Ni₂BaGe₂ [C2/m, No. 12] / PBEsol, at 300 K with vibrations / mean atomic volume at room temperature from the PBEsol functional with lattice vibrations 20.01 Å³ per atom
FeBa₂O₃ [P2₁/c, No. 14] / r2SCAN+U / ρ 5.40 g/cc / decomposition energy (negative if stable) 32 meV/atom